DFT results

| formula | symmetry | theory | result |
|---|---|---|---|
| aluminum tantalate | No. 216 | HSE06 | calculated band gap 6.4 eV |
| LaIrRh | No. 74 | r²SCAN | formation energy -0.8 eV per atom |
| ScMnSn | P-62m | r²SCAN | volume 21 Å³ per atom |
| AgH2F3 | No. 15 | r²SCAN | formation energy -1.5 eV per atom |
| SrAg2O2 | No. 141 | r²SCAN | mean Bader charge (Ag) 0.42 e; mean Bader charge (Sr) 1.59 e; mean Bader charge (O) -1.22 e |
| ZnInGaTe2S2 | No. 1 | r2SCAN+rVV10 | bulk modulus 39 GPa |
| Pd6AgZn | No. 12 | r²SCAN | permittivity at 633 nm (ε1) -9.8; permittivity at 633 nm (ε2) 21 |
| Pb2SnSSe2 | Cm | PBEsol | lattice constant a 7.325 Å; lattice constant b 4.229 Å; lattice constant c 10.36 Å; density 7.480 g/cm³; mean distance to the nearest neighbour 2.966 Å; mean distance from Se to its 6 nearest neighbours 3.023 Å |